DFT results

| Compound | Space group | Functional | NLO coefficient d_powder [pm/V] | max. d_SHG (all polarizations parallel) [pm/V] | Miller's rule coefficient Δ [pm/V] |
|---|---|---|---|---|---|
| CaZn7O8 | P3m1 | DFT-r2SCAN | 7.25 | 16.7 | 0.231 |
| wurtzite beryllium selenide | - | DFT-r2SCAN | 2.35 | 5.53 | 0.025 |